r²SCAN+U run on NiMnO2(OH) in Cmc21 finished: rms displacement at 298 K (Ni, a) = 0.065 Å, rms displacement at 298 K (Ni, b) = 0.070 Å, rms displacement at 298 K (Ni, c) = 0.062 Å, rms displacement at 298 K (Mn, a) = 0.056 Å, rms displacement at 298 K (Mn, b) = 0.061 Å, rms displacement at 298 K (Mn, c) = 0.076 Å
DFT-r2SCAN run on Ca2InOsO6 in P21/c finished: rms displacement at 298 K (Os, a) = 0.053 Å, rms displacement at 298 K (Os, b) = 0.051 Å, rms displacement at 298 K (Os, c) = 0.053 Å, rms displacement at 298 K (O, a) = 0.082 Å, rms displacement at 298 K (O, b) = 0.082 Å, rms displacement at 298 K (O, c) = 0.085 Å
r²SCAN+U run on Ni1 O10 Ta2 Te2 in P-1, triclinic finished: rms displacement at 298 K (Ni, a) = 0.073 Å, rms displacement at 298 K (Ni, b) = 0.066 Å, rms displacement at 298 K (Ni, c) = 0.083 Å, rms displacement at 298 K (Ta, a) = 0.063 Å, rms displacement at 298 K (Ta, b) = 0.063 Å, rms displacement at 298 K (Ta, c) = 0.065 Å
r²SCAN+rVV10 run on Bi1 Se2 in C2/m, monoclinic finished: rms displacement at 298 K (Bi, a) = 0.131 Å, rms displacement at 298 K (Bi, b) = 0.125 Å, rms displacement at 298 K (Bi, c) = 0.159 Å, rms displacement at 298 K (Se, a) = 0.140 Å, rms displacement at 298 K (Se, b) = 0.122 Å, rms displacement at 298 K (Se, c) = 0.128 Å
DFT-r2SCAN run on Ba1 Ga2 H2 in P-3m1, trigonal finished: rms displacement at 298 K (Ba, c) = 0.110 Å, rms displacement at 298 K (Ba, perpendicular to c) = 0.091 Å, rms displacement at 298 K (Ga, c) = 0.097 Å, rms displacement at 298 K (Ga, perpendicular to c) = 0.090 Å, rms displacement at 298 K (H, c) = 0.138 Å, rms displacement at 298 K (H, perpendicular to c) = 0.163 Å
DFT-r2SCAN run on Mg1 O6 Y2 Zr1 in P2_1/c, monoclinic finished: rms displacement at 298 K (Zr, a) = 0.062 Å, rms displacement at 298 K (Zr, b) = 0.061 Å, rms displacement at 298 K (Zr, c) = 0.062 Å, rms displacement at 298 K (O, a) = 0.079 Å, rms displacement at 298 K (O, b) = 0.076 Å, rms displacement at 298 K (O, c) = 0.085 Å
DFT-r2SCAN run on Er1 Ga2 Ni1 in Cmcm, orthorhombic finished: rms displacement at 298 K (Ga, a) = 0.082 Å, rms displacement at 298 K (Ga, b) = 0.094 Å, rms displacement at 298 K (Ga, c) = 0.073 Å
r²SCAN+rVV10 run on Ga1 In1 S1 Se1 in P-3m1, trigonal finished: rms displacement at 298 K (In, c) = 0.132 Å, rms displacement at 298 K (In, perpendicular to c) = 0.114 Å, rms displacement at 298 K (Ga, c) = 0.127 Å, rms displacement at 298 K (Ga, perpendicular to c) = 0.113 Å, rms displacement at 298 K (Se, c) = 0.129 Å, rms displacement at 298 K (Se, perpendicular to c) = 0.105 Å
r²SCAN+U run on orthorhombic YMnO3 finished: rms displacement at 298 K (O, a) = 0.078 Å, rms displacement at 298 K (O, b) = 0.075 Å, rms displacement at 298 K (O, c) = 0.074 Å
DFT-r2SCAN run on Ag7 F12 Sc1 in R-3, rhombohedral finished: rms displacement at 298 K (Ag, c) = 0.157 Å, rms displacement at 298 K (Ag, perpendicular to c) = 0.142 Å, rms displacement at 298 K (Sc, c) = 0.126 Å, rms displacement at 298 K (Sc, perpendicular to c) = 0.117 Å, rms displacement at 298 K (F, c) = 0.183 Å, rms displacement at 298 K (F, perpendicular to c) = 0.179 Å
r²SCAN+U run on goethite (FeO(OH)) finished: rms displacement at 298 K (Fe, a) = 0.065 Å, rms displacement at 298 K (Fe, b) = 0.061 Å, rms displacement at 298 K (Fe, c) = 0.072 Å, rms displacement at 298 K (O, a) = 0.076 Å, rms displacement at 298 K (O, b) = 0.075 Å, rms displacement at 298 K (O, c) = 0.075 Å
DFT-r2SCAN run on TiGeSi in C2/c finished: rms displacement at 298 K (Ti, a) = 0.058 Å, rms displacement at 298 K (Ti, b) = 0.064 Å, rms displacement at 298 K (Ti, c) = 0.056 Å, rms displacement at 298 K (Ge, a) = 0.073 Å, rms displacement at 298 K (Ge, b) = 0.078 Å, rms displacement at 298 K (Ge, c) = 0.062 Å
r²SCAN+U run on F2 H1 Mn2 O3 P1 in Pnma, orthorhombic finished: rms displacement at 298 K (F, a) = 0.090 Å, rms displacement at 298 K (F, b) = 0.135 Å, rms displacement at 298 K (F, c) = 0.108 Å
r²SCAN+rVV10 run on tungstenite (WS2) in P6_3/mmc, hexagonal finished: rms displacement at 298 K (W, c) = 0.080 Å, rms displacement at 298 K (W, perpendicular to c) = 0.056 Å, rms displacement at 298 K (S, c) = 0.084 Å, rms displacement at 298 K (S, perpendicular to c) = 0.070 Å
DFT-r2SCAN run on Ag2Mn2GeS6 in C2/m finished: rms displacement at 298 K (Ge, a) = 0.105 Å, rms displacement at 298 K (Ge, b) = 0.085 Å, rms displacement at 298 K (Ge, c) = 0.106 Å, rms displacement at 298 K (S, a) = 0.100 Å, rms displacement at 298 K (S, b) = 0.093 Å, rms displacement at 298 K (S, c) = 0.102 Å
DFT-r2SCAN run on Pb2Ti4O9F2 in C2/m finished: rms displacement at 298 K (O, a) = 0.088 Å, rms displacement at 298 K (O, b) = 0.089 Å, rms displacement at 298 K (O, c) = 0.092 Å, rms displacement at 298 K (F, a) = 0.101 Å, rms displacement at 298 K (F, b) = 0.103 Å, rms displacement at 298 K (F, c) = 0.100 Å
DFT-r2SCAN run on KAlAs2O7 in P-1 finished: rms displacement at 298 K (As, a) = 0.069 Å, rms displacement at 298 K (As, b) = 0.069 Å, rms displacement at 298 K (As, c) = 0.068 Å, rms displacement at 298 K (O, a) = 0.096 Å, rms displacement at 298 K (O, b) = 0.094 Å, rms displacement at 298 K (O, c) = 0.094 Å
r²SCAN+rVV10 run on Ni1 P1 S3 in C2/m, monoclinic finished: rms displacement at 298 K (S, a) = 0.085 Å, rms displacement at 298 K (S, b) = 0.085 Å, rms displacement at 298 K (S, c) = 0.106 Å
DFT-r2SCAN run on Hg1 Mg1 S2 in Cm, monoclinic finished: rms displacement at 298 K (S, a) = 0.135 Å, rms displacement at 298 K (S, b) = 0.124 Å, rms displacement at 298 K (S, c) = 0.139 Å
r²SCAN+rVV10 run on Ag1 Ge1 La1 Te3 in P2_1/m, monoclinic finished: rms displacement at 298 K (Ge, a) = 0.135 Å, rms displacement at 298 K (Ge, b) = 0.133 Å, rms displacement at 298 K (Ge, c) = 0.142 Å, rms displacement at 298 K (Te, a) = 0.110 Å, rms displacement at 298 K (Te, b) = 0.099 Å, rms displacement at 298 K (Te, c) = 0.107 Å
DFT-r2SCAN run on Ca2 P2 Se6 in P2_1/c, monoclinic finished: rms displacement at 298 K (Ca, a) = 0.131 Å, rms displacement at 298 K (Ca, b) = 0.120 Å, rms displacement at 298 K (Ca, c) = 0.141 Å, rms displacement at 298 K (P, a) = 0.101 Å, rms displacement at 298 K (P, b) = 0.099 Å, rms displacement at 298 K (P, c) = 0.103 Å
DFT-r2SCAN run on hexagonal Li3P in P63/mmc finished: rms displacement at 298 K (Li, c) = 0.148 Å, rms displacement at 298 K (Li, perpendicular to c) = 0.137 Å, rms displacement at 298 K (P, c) = 0.094 Å, rms displacement at 298 K (P, perpendicular to c) = 0.088 Å
DFT-r2SCAN run on Cl1 Ho1 O3 Se1 in Pnma, orthorhombic finished: rms displacement at 298 K (Ho, a) = 0.100 Å, rms displacement at 298 K (Ho, b) = 0.078 Å, rms displacement at 298 K (Ho, c) = 0.082 Å, rms displacement at 298 K (Se, a) = 0.096 Å, rms displacement at 298 K (Se, b) = 0.096 Å, rms displacement at 298 K (Se, c) = 0.098 Å
DFT-r2SCAN run on Ga3 Ni2 in P-3m1, trigonal finished: rms displacement at 298 K (Ni, c) = 0.068 Å, rms displacement at 298 K (Ni, perpendicular to c) = 0.074 Å, rms displacement at 298 K (Ga, c) = 0.079 Å, rms displacement at 298 K (Ga, perpendicular to c) = 0.080 Å